Computed values

compound	space group	method	result
Mg4PdZn3	P4/mmm	r²SCAN	energy above the convex hull 56 meV atom⁻¹; E_coh 2.17 eV atom⁻¹; density of states at the Fermi level 0.28 per eV per atom; γ_bare 5.20 mJ/(mol K²); ρ_calc 4.91 g/cc
YZr5Zn6	Immm	r²SCAN	energy above the convex hull 32 meV atom⁻¹; E_coh 3.75 eV atom⁻¹; density of states at the Fermi level 0.54 per eV per atom; γ_bare 15.2 mJ/(mol K²); ρ_calc 6.85 g/cc
Mg3In4Sn2	C2/c	r²SCAN	energy above the convex hull 88 meV atom⁻¹; E_coh 2.40 eV atom⁻¹; density of states at the Fermi level 0.38 per eV per atom; γ_bare 8.01 mJ/(mol K²); ρ_calc 5.82 g/cc; formation energy E_f calculated with spin–orbit coupling (SOC) -0.043 eV atom⁻¹
Mg4In7Al	P-3m1	r²SCAN	energy above the convex hull 65 meV atom⁻¹; E_coh 2.31 eV atom⁻¹; density of states at the Fermi level 0.42 per eV per atom; γ_bare 11.9 mJ/(mol K²); ρ_calc 5.47 g/cc
Mo5CrGa2	P-4m2	r²SCAN	energy above the convex hull 59 meV atom⁻¹; E_coh 4.77 eV atom⁻¹; density of states at the Fermi level 0.45 per eV per atom; γ_bare 8.56 mJ/(mol K²); ρ_calc 9.48 g/cc
CsCl-type ScZn	-	r²SCAN	energy above the convex hull 0.0 meV atom⁻¹; E_coh 3.16 eV atom⁻¹; density of states at the Fermi level 0.75 per eV per atom; γ_bare 3.52 mJ/(mol K²); ρ_calc 4.96 g/cc
Mn4Pd5Cu	Pmmm	r²SCAN	energy above the convex hull 0.0 meV atom⁻¹; E_coh 4.21 eV atom⁻¹; density of states at the Fermi level 0.17 per eV per atom; γ_bare 4.0 mJ/(mol K²); ρ_calc 9.38 g/cc
Gd2YTe4	P2/m	r2SCAN+rVV10	energy above the convex hull 0.0 meV atom⁻¹; E_coh 4.94 eV atom⁻¹; density of states at the Fermi level 0.26 per eV per atom; γ_bare 4.34 mJ/(mol K²); ρ_calc 6.57 g/cc; formation energy E_f calculated with spin–orbit coupling (SOC) -1.652 eV atom⁻¹
ordered Sr0.5Ca0.5Pd	Fm-3m	r²SCAN	energy above the convex hull 70 meV atom⁻¹; E_coh 3.59 eV atom⁻¹; density of states at the Fermi level 0.34 per eV per atom; γ_bare 1.60 mJ/(mol K²); ρ_calc 6.01 g/cc
CaMg3In9	C2/m	r²SCAN	energy above the convex hull 72 meV atom⁻¹; E_coh 2.36 eV atom⁻¹; density of states at the Fermi level 0.39 per eV per atom; γ_bare 12.0 mJ/(mol K²); ρ_calc 5.76 g/cc
Zr2TiCo3	Imma	r²SCAN	energy above the convex hull 32 meV atom⁻¹; E_coh 5.36 eV atom⁻¹; density of states at the Fermi level 0.55 per eV per atom; γ_bare 7.74 mJ/(mol K²); ρ_calc 7.27 g/cc
Fe3Pt6Cu	P21/m	r²SCAN	energy above the convex hull 39 meV atom⁻¹; E_coh 5.48 eV atom⁻¹; density of states at the Fermi level 0.61 per eV per atom; γ_bare 14.5 mJ/(mol K²); ρ_calc 16.4 g/cc; formation energy E_f calculated with spin–orbit coupling (SOC) -0.262 eV atom⁻¹